{"formula": "triclinic Mg4S5Cl6", "sg": "P-1, No. 2", "xc": "derived from HSE06, and from the study of self-trapping (r2SCAN+rVV10, with the carrier's self-interaction removed), with any spin-orbit correction", "calculated conduction band minimum relative to the small hole polaron level, with any spin-orbit correction to Eg [eV]": 2.43}